r2SCAN meta-GGA gives tetragonal Y2CuZn (P4/mmm, No. 123) an ε″ (interband, 0.5 eV) of 78, an ε″ (interband, 0.75 eV) of 27, an ε″ (interband, 1 eV) of 23, an ε″ (interband, 1.25 eV) of 17, an ε″ (interband, 1.5 eV) of 12 and an ε″ (interband, 2 eV) of 12.
r2SCAN meta-GGA gives orthorhombic CuHfSnS4 (Imma, No. 74) an ε″ (interband, 0.5 eV) of 3.8, an ε″ (interband, 0.75 eV) of 0.96, an ε″ (interband, 1 eV) of 0.86, an ε″ (interband, 1.25 eV) of 2.6, an ε″ (interband, 1.5 eV) of 5.6 and an ε″ (interband, 2 eV) of 9.1.
r2SCAN meta-GGA gives rhombohedral SrMgAgAu (R3m, No. 160) an ε″ (interband, 0.5 eV) of 51, an ε″ (interband, 0.75 eV) of 34, an ε″ (interband, 1 eV) of 23, an ε″ (interband, 1.25 eV) of 17, an ε″ (interband, 1.5 eV) of 10 and an ε″ (interband, 2 eV) of 8.0.
r2SCAN meta-GGA gives monoclinic Sc2Pd2Ge (C2/c, No. 15) an ε″ (interband, 0.5 eV) of 51, an ε″ (interband, 0.75 eV) of 41, an ε″ (interband, 1 eV) of 38, an ε″ (interband, 1.25 eV) of 35, an ε″ (interband, 1.5 eV) of 27 and an ε″ (interband, 2 eV) of 17.
r2SCAN meta-GGA predicts that rhombohedral Zr2PtAl3 (R-3m, No. 166) has an ε″ (interband, 0.5 eV) of 92, an ε″ (interband, 0.75 eV) of 52, an ε″ (interband, 1 eV) of 36, an ε″ (interband, 1.25 eV) of 28, an ε″ (interband, 1.5 eV) of 28 and an ε″ (interband, 2 eV) of 19.
r2SCAN meta-GGA gives orthorhombic Hf2RhPt5 (Pbam, No. 55) an ε″ (interband, 0.5 eV) of 19, an ε″ (interband, 0.75 eV) of 19, an ε″ (interband, 1 eV) of 17, an ε″ (interband, 1.25 eV) of 17, an ε″ (interband, 1.5 eV) of 22 and an ε″ (interband, 2 eV) of 28.
r2SCAN meta-GGA predicts that NbNi12Sn3 (P4/mmm) has an ε″ (interband, 0.5 eV) of 45, an ε″ (interband, 0.75 eV) of 68, an ε″ (interband, 1 eV) of 74, an ε″ (interband, 1.25 eV) of 59, an ε″ (interband, 1.5 eV) of 46 and an ε″ (interband, 2 eV) of 22.
r2SCAN meta-GGA gives trigonal Nb10Si6C (P-31m, No. 162) an ε″ (interband, 3 eV) of 16 and an ε″ (interband, 5 eV) of 13.
r2SCAN meta-GGA predicts that Y5CuZn4 (P4/mmm) has an ε″ (interband, 3 eV) of 12 and an ε″ (interband, 5 eV) of 5.0.
r2SCAN meta-GGA predicts that tetragonal Nb4Ru5In (P4/mmm, No. 123) has an ε″ (interband, 0.5 eV) of 82, an ε″ (interband, 0.75 eV) of 50, an ε″ (interband, 1 eV) of 31, an ε″ (interband, 1.25 eV) of 25, an ε″ (interband, 1.5 eV) of 23 and an ε″ (interband, 2 eV) of 30.
r2SCAN meta-GGA gives tetragonal HoZnSn2 (P4/nmm, No. 129) an ε″ (interband, 3 eV) of 20 and an ε″ (interband, 5 eV) of 7.0.
r2SCAN meta-GGA predicts that Mg2Ni5GeB2 (P4/mbm) has an ε″ (interband, 0.5 eV) of 64, an ε″ (interband, 0.75 eV) of 39, an ε″ (interband, 1 eV) of 38, an ε″ (interband, 1.25 eV) of 25, an ε″ (interband, 1.5 eV) of 18 and an ε″ (interband, 2 eV) of 16.
r2SCAN meta-GGA predicts that rhombohedral NiCu2P (R3m, No. 160) has an ε″ (interband, 0.5 eV) of 16, an ε″ (interband, 0.75 eV) of 27, an ε″ (interband, 1 eV) of 21, an ε″ (interband, 1.25 eV) of 21, an ε″ (interband, 1.5 eV) of 19 and an ε″ (interband, 2 eV) of 16.
r2SCAN meta-GGA gives Sc2CoCu (Fm-3m) an ε″ (interband, 0.5 eV) of 73, an ε″ (interband, 0.75 eV) of 44, an ε″ (interband, 1 eV) of 26, an ε″ (interband, 1.25 eV) of 20, an ε″ (interband, 1.5 eV) of 17 and an ε″ (interband, 2 eV) of 18.
r²SCAN+rVV10 gives tetragonal BaGe2Te4 (I4/m, No. 87) an ε″ (interband, 3 eV) of 10 and an ε″ (interband, 5 eV) of 11.
r2SCAN meta-GGA predicts that orthorhombic CaAg3Ga2 (Cmmm, No. 65) has an ε″ (interband, 0.5 eV) of 57, an ε″ (interband, 0.75 eV) of 41, an ε″ (interband, 1 eV) of 32, an ε″ (interband, 1.25 eV) of 21, an ε″ (interband, 1.5 eV) of 15 and an ε″ (interband, 2 eV) of 13.
r2SCAN meta-GGA gives orthorhombic Sr3Pt2Ga3 (Cmcm, No. 63) an ε″ (interband, 0.5 eV) of 89, an ε″ (interband, 0.75 eV) of 55, an ε″ (interband, 1 eV) of 28, an ε″ (interband, 1.25 eV) of 19, an ε″ (interband, 1.5 eV) of 13 and an ε″ (interband, 2 eV) of 11.
r2SCAN meta-GGA gives tetragonal Y2MgAu3Ga4 (P-4m2, No. 115) an ε″ (interband, 0.5 eV) of 70, an ε″ (interband, 0.75 eV) of 35, an ε″ (interband, 1 eV) of 22, an ε″ (interband, 1.25 eV) of 17, an ε″ (interband, 1.5 eV) of 15 and an ε″ (interband, 2 eV) of 16.
r2SCAN meta-GGA predicts that monoclinic ScCu3Ge2 (C2/m, No. 12) has an ε″ (interband, 0.5 eV) of 50, an ε″ (interband, 0.75 eV) of 37, an ε″ (interband, 1 eV) of 29, an ε″ (interband, 1.25 eV) of 29, an ε″ (interband, 1.5 eV) of 26 and an ε″ (interband, 2 eV) of 20.
r2SCAN meta-GGA predicts that orthorhombic SrCa4Mg2 (Cmmm, No. 65) has an ε″ (interband, 0.5 eV) of 81, an ε″ (interband, 0.75 eV) of 35, an ε″ (interband, 1 eV) of 19, an ε″ (interband, 1.25 eV) of 9.7, an ε″ (interband, 1.5 eV) of 6.0 and an ε″ (interband, 2 eV) of 3.6.
r2SCAN meta-GGA gives hexagonal Zr2AsTe (P63/mmc, No. 194) an ε″ (interband, 0.5 eV) of 27, an ε″ (interband, 0.75 eV) of 40, an ε″ (interband, 1 eV) of 35, an ε″ (interband, 1.25 eV) of 20, an ε″ (interband, 1.5 eV) of 13 and an ε″ (interband, 2 eV) of 13.
r2SCAN meta-GGA gives tetragonal In4GaSn (P4/mmm, No. 123) an ε″ (interband, 0.5 eV) of 132, an ε″ (interband, 0.75 eV) of 87, an ε″ (interband, 1 eV) of 38, an ε″ (interband, 1.25 eV) of 24, an ε″ (interband, 1.5 eV) of 18 and an ε″ (interband, 2 eV) of 16.
r2SCAN meta-GGA predicts that tetragonal Ca2Zn3Ga4Si (P-4m2, No. 115) has an ε″ (interband, 3 eV) of 22 and an ε″ (interband, 5 eV) of 6.1.
r²SCAN+rVV10 predicts that monoclinic SrPd2Bi2 (C2/m, No. 12) has an ε″ (interband, 3 eV) of 8.6 and an ε″ (interband, 5 eV) of 7.3.
r2SCAN meta-GGA predicts that Cu8Ga2Al (C2/m) has an ε″ (interband, 0.5 eV) of 60, an ε″ (interband, 0.75 eV) of 38, an ε″ (interband, 1 eV) of 22, an ε″ (interband, 1.25 eV) of 12, an ε″ (interband, 1.5 eV) of 7.7 and an ε″ (interband, 2 eV) of 9.4.
r2SCAN meta-GGA predicts that orthorhombic SrIrAl3 (Imma, No. 74) has an ε″ (interband, 3 eV) of 16 and an ε″ (interband, 5 eV) of 6.6.
r2SCAN meta-GGA gives tetragonal Mg4IrPd3 (P4/mmm, No. 123) an ε″ (interband, 0.5 eV) of 59, an ε″ (interband, 0.75 eV) of 43, an ε″ (interband, 1 eV) of 33, an ε″ (interband, 1.25 eV) of 25, an ε″ (interband, 1.5 eV) of 18 and an ε″ (interband, 2 eV) of 12.
r2SCAN meta-GGA predicts that Mg3Ag2Ga4 (C2/m) has an ε″ (interband, 0.5 eV) of 85, an ε″ (interband, 0.75 eV) of 63, an ε″ (interband, 1 eV) of 52, an ε″ (interband, 1.25 eV) of 38, an ε″ (interband, 1.5 eV) of 32 and an ε″ (interband, 2 eV) of 32.
r2SCAN meta-GGA gives tetragonal BaPt2GaSi (P4/nmm, No. 129) an ε″ (interband, 0.5 eV) of 76, an ε″ (interband, 0.75 eV) of 48, an ε″ (interband, 1 eV) of 36, an ε″ (interband, 1.25 eV) of 27, an ε″ (interband, 1.5 eV) of 17 and an ε″ (interband, 2 eV) of 12.
r2SCAN meta-GGA gives cubic ZrCu2Zn (Fm-3m, No. 225) an ε″ (interband, 0.5 eV) of 25, an ε″ (interband, 0.75 eV) of 34, an ε″ (interband, 1 eV) of 29, an ε″ (interband, 1.25 eV) of 24, an ε″ (interband, 1.5 eV) of 20 and an ε″ (interband, 2 eV) of 12.
r2SCAN meta-GGA predicts that orthorhombic La2Ag5Al5 (Pmmm, No. 47) has an ε″ (interband, 0.5 eV) of 34, an ε″ (interband, 0.75 eV) of 18, an ε″ (interband, 1 eV) of 16, an ε″ (interband, 1.25 eV) of 19, an ε″ (interband, 1.5 eV) of 25 and an ε″ (interband, 2 eV) of 23.
r2SCAN meta-GGA gives tetragonal Ta4Ir5 (I4/mmm, No. 139) an ε″ (interband, 0.5 eV) of 33, an ε″ (interband, 0.75 eV) of 32, an ε″ (interband, 1 eV) of 25, an ε″ (interband, 1.25 eV) of 24, an ε″ (interband, 1.5 eV) of 25 and an ε″ (interband, 2 eV) of 28.